DFT results

crystal  space group  system  functional  remark  result
Mg3(BO3)(OH)3  P63/m  holes  HSE06 with spin–orbit coupling  The holes are so heavy that they may hop rather than move in bands, which the calculation assumes  peak thermoelectric power factor per relaxation time at 300 K 7.3 ×10¹⁰ W/(m K² s); peak thermoelectric power factor per relaxation time at 600 K 8.9 ×10¹⁰ W/(m K² s); peak thermoelectric power factor per relaxation time at 900 K 9.5 ×10¹⁰ W/(m K² s)
ScAuO2  #194  (0001) in-plane biaxial strain of +1%  DFT (PBEsol)  -  frequency of the lowest Γ-point optical mode (negative values denote imaginary frequencies) 44.55 cm^-1; mean κ_lat (T = 300 K) 11.93 W/(m K); phonon thermal conductivity κph in the plane normal to c at 300 K 9.842 W/(m K); c-axis lattice thermal conductivity at 300 K 16.10 W/(m K); isotopically pure lattice thermal conductivity κ_pure at 300 K, averaged over x, y and z 11.93 W/(m K)
TlMnScBr6  #163  -  r²SCAN+U+rVV10  -  mean Tl Bader volume 32.5 Å³; mean Mn Bader volume 12.2 Å³; mean Sc Bader volume 10.4 Å³; mean Br Bader volume 38.3 Å³
Li3Mn4PaO12  #204  -  r²SCAN+U  -  Js 0.74 T
copper germanate  #14  -  r2SCAN meta-GGA  -  E(VB) − E(VB−1) in the spin channel of the valence-band maximum 0.02 eV
Li7TaO6  #146  lithium interstitial, under the most favorable growth conditions for the defect  r²SCAN with HSE06 band edges  further charges may be stable  defect formation energy of the +1 charge state for EF at the valence band edge -4.29 eV; defect formation energy of the 0 charge state for EF at the valence band edge 0.39 eV
ZrTa6C3S6  C2/m  -  r2SCAN meta-GGA  -  optical reflectivity R at 450 nm 31 %; optical reflectivity R at 550 nm 36 %; optical reflectivity R at 633 nm 40 %; optical reflectivity R at 650 nm 42 %
Ag2TiCrS4  P2/m  on the lattice of Na2TiCrS4  MACE-MPA-0 (machine-learned potential)  without LO-TO splitting  highest phonon wavenumber at q = 0 (without LO–TO splitting) 282 cm^-1
Rb2Ca(SeO3)2  #166  -  r²SCAN+rVV10  -  atomic volume 23 Å³ per atom
NASICON-type RbTi2(PO4)3  -  -  r2SCAN meta-GGA  -  number of 2p electrons per oxygen atom in filled states 5.0; centroid of the occupied O 2p PDOS (E_VBM = 0) -2.83 eV
Ni2AuCu (100) surface  #119  5.5 Å slab  r2SCAN meta-GGA  -  calculated band gap 0.0 eV
AgZn3(CO3)4  C2  -  r²SCAN and HSE06  -  largest longitudinal component of the piezoelectric stress tensor in any direction 0.33 C m⁻²; maximum d33 over all directions 2.7 pC/N; maximum shear piezoelectric coefficient d 5.3 pC/N; magnitude of the hydrostatic piezoelectric coefficient dh 1.3 pC/N; maximum longitudinal piezoelectric voltage coefficient g33* 26.6 mV m/N; (k_t²)_max 0.5 %
HgCdSe2  #115  -  r²SCAN with spin-orbit coupling  -  E_inv (r2SCAN, negative for inverted bands) 0.09 eV
BiRhS  P213  Se on S's site, in the growth that favours it most  r²SCAN with HSE06 band edges  -  defect formation energy of the 0 charge state for EF at the valence band edge 0.10 eV
VMnAl2  #216  -  r2SCAN meta-GGA  -  Im ε_inter at ħω = 3 eV 15; Im ε_inter at ħω = 5 eV 13
Ac3Si2S8I  #15  sulfur antisite on the iodine site  r²SCAN+rVV10 with HSE06 band edges  -  300 K emission peak width (FWHM) for capture of a CBM electron by the 0 charge state 0.66 eV